{"compound": "Sb(0001) on LaInO3(100) (orthorhombic perovskite structure)", "method": "r2SCAN+rVV10 with HSE06 band edges", "E_c − E_F at the interface [eV]": 1.40}
{"compound": "TaB₂–H-terminated diamond(100) interface", "method": "r2SCAN with HSE06 band edges", "remark": "this method failed its lab check", "E_c − E_F at the interface [eV]": 4.94, "E_F − E_v at the interface [eV]": 0.35}
{"compound": "Ga in place of Si at the interface of PtSi(110) on Si(111)", "system": "1.3×10¹⁴ per cm²", "method": "r²SCAN", "remark": "an idealized interface; this method failed its lab check", "electron barrier height [eV]": 0.46, "Schottky barrier height to p-type material, φ_Bp [eV]": 0.31}
{"compound": "P₀.₆Hf₀.₄O₁.₆₇N₀.₄₂/GaN interface", "method": "r2SCAN with hybrid band edges", "remark": "a learned potential made the glass; this method failed a lab check: barrier for electrons", "conduction band offset (CBO, P₀.₆Hf₀.₄O₁.₆₇N₀.₄₂ relative to GaN) [eV]": 2.998}
{"compound": "Nb₃Pb–AlN(0001̄) interface", "method": "r2SCAN with HSE06 band edges", "remark": "this method failed its lab check", "E_c − E_F at the interface [eV]": 1.89, "E_F − E_v at the interface [eV]": 3.72}
{"compound": "KMgF₃(110) with a Zn(0001) overlayer", "method": "r2SCAN+rVV10 with HSE06 band edges", "E_c − E_F at the interface [eV]": 3.13}
{"compound": "film of trigonal ZrTe₂(0001) on tetragonal Ag₂BaGeS₄(100)", "method": "r2SCAN+rVV10 with HSE06 band edges", "remark": "this method failed a lab check: a barrier's change between two metals on one substrate", "E_c − E_F at the interface [eV]": 1.21, "E_F − E_v at the interface [eV]": 0.42}
{"compound": "film of cubic Pt(111) on cubic CdF₂(111)", "method": "r2SCAN+rVV10 with HSE06 band edges", "remark": "this method failed a lab check: a barrier's change between two metals on one substrate", "E_c − E_F at the interface [eV]": 1.23, "E_F − E_v at the interface [eV]": 4.00}
{"compound": "MgIn–GaN(0001) interface", "method": "r2SCAN with HSE06 band edges", "remark": "this method failed its lab check", "E_c − E_F at the interface [eV]": 0.87, "E_F − E_v at the interface [eV]": 2.28}
{"compound": "1L WSe₂/Y(101̄0) interface", "method": "r2SCAN+rVV10 with HSE06 band edges", "remark": "this method failed a lab check: a barrier's change between two contacts, against spectra", "E_c − E_F at the interface [eV]": 0.949, "E_F − E_v at the interface [eV]": 0.80}
{"compound": "Os–ZnS(110) interface", "method": "r2SCAN with HSE06 band edges", "remark": "this method failed a lab check: a barrier's change between two contacts on one III–V crystal; this method failed a lab check: a barrier's change between two nitrides or other such compounds on Si or Ge", "E_c − E_F at the interface [eV]": 1.18, "E_F − E_v at the interface [eV]": 2.18}
{"compound": "film of tetragonal Cr₅B₃(001) on tetragonal ZrO₂(100)", "method": "r2SCAN+rVV10 with HSE06 band edges", "remark": "this method failed a lab check: a barrier's change between two metals on one substrate", "E_c − E_F at the interface [eV]": 1.47, "E_F − E_v at the interface [eV]": 4.22}